Q: What does a learned potential, quasi-harmonic to first order, on a structure that the potential relaxed and DFT didn't give for ZnAlSbTe (R3m)?
A: The thermal expansion along c at 300 K by a learned potential is 6.3 10⁻⁶/K.